{"formula": "Ag(111)/YF3(010)", "xc": "r2SCAN+rVV10 with HSE06 band edges", "n-SBH [eV]": 3.69}
{"formula": "ZrNi2Si2 on AlGaSb2(001)", "xc": "r2SCAN with HSE06 band edges", "remark": "this method failed its lab check", "n-SBH [eV]": 0.63, "p-SBH [eV]": 0.22}
{"formula": "Cr3Si/Ge(110) contact", "xc": "r2SCAN with HSE06 band edges", "n-SBH [eV]": 0.459, "p-SBH [eV]": 0.194}
{"formula": "V3Si/Si(001) contact, with As segregated at the interface", "xc": "r2SCAN with HSE06 band edges", "remark": "this method failed its lab check", "n-SBH [eV]": 0.45, "p-SBH [eV]": 0.67}